Calculated properties

FeNpTiO6 [P42nm] was studied in r²SCAN+U, where its unit cell volume equals 212.9 Å³ and its number of atoms in the cell equals 18.
Ga15P5Se11 [Cm] was studied in r²SCAN+rVV10, where its unit cell volume equals 1426 Å³ and its number of formula units Z equals 2.
Within r²SCAN, rhodium titanium selenide (RhTi4Se8) [P-3m1] is found to have a unit cell volume of 267.2 Å³ and a number of atoms in the cell of 13.
bismuth vanadium carbide (BiVC2) [P63mc] was studied in DFT-LDA, where its unit cell volume (8 atoms) equals 132.9 Å³ and its volume per atom equals 16.61 Å³.
sodium chromium chloride (Na3CrCl6) [P-31c] was studied in GGA-PBEsol, where its unit cell volume equals 478.2 Å³, its number of formula units Z equals 2 and its volume per atom equals 23.91 Å³.
Within r²SCAN+rVV10, calcium aluminum carbide (CaAlC2) [P-1] is found to have a unit cell volume of 627.8 Å³ and a number of atoms in the cell of 48.
Within GGA-PBEsol, B3NAs2 [Imm2] is found to have a unit cell volume of 128.7 Å³ and a number of atoms in the cell of 12.
Within r²SCAN, intermetallic Ti6Fe5Rh [Cmmm] is found to have a unit cell volume (24 atoms) of 321.1 Å³ and a volume per atom of 13.38 Å³.